Computed values

ScNi9Sb2 (space group P4/mmm, No. 123)
functional: DFT (r2SCAN)
N(E_F) with SOC: 0.37 per eV per atom